Compound & Space group & Case & Method & Result \\
\hline
4H-germanium carbide & - & - & HSE06+BSE & refractive index at λ = 589 nm from the Bethe–Salpeter equation 2.921 \\
NiPd4Pt & P2/m & - & DFT (r2SCAN) & (ρλ)_max (worst transport axis) 9.80 ×10⁻¹⁶ Ω m²; spin polarisation of the current 19 % \\
LiAg3O2 & Ibam & holes & HSE06 with spin–orbit coupling & 300 K Seebeck coefficient when doped to 1e+18 carriers per cubic centimeter 476 μV/K; 300 K Seebeck coefficient when doped to 1e+19 carriers per cubic centimeter 283 μV/K; 300 K Seebeck coefficient when doped to 1e+20 carriers per cubic centimeter 128 μV/K; 300 K Seebeck coefficient when doped to 1e+21 carriers per cubic centimeter 63 μV/K \\
CuNi3Sn2S8 & Imm2 & - & DFT (r2SCAN) & magnetization 0.046 T; P(E_F) 100 % \\
Cmc21 Bi2SiO5(100) on Fm-3m Na2Te(110) & - & - & r²SCAN+rVV10 & work of separation W_sep 0.755 J m-2; shortest nearest-neighbor distance across the interface 2.18 Å \\
Ca3In2As4 & #58 & - & r²SCAN+rVV10 & net spin moment 0.00 μ_B/atom \\
YPt2B & #180 & - & DFT (r2SCAN) & heat of formation -1.10 eV per atom \\
Tl3GaAlSb5 & #44 & +1.6% isotropic strain within the (010) plane & PET-OMat-S (machine-learned potential) & cell volume per atom 36.0 Å³/atom \\